DFT results

With r2SCAN, we obtain for AuSn5P4 in I4/mmm, No. 139 a unit-cell volume (Z = 2) of 435.4 Å³.
With SCAN0, we obtain for Sr2AlSbO6 in I4/m, No. 87 a unit cell volume of 229.8 Å³ and a number of formula units Z of 2.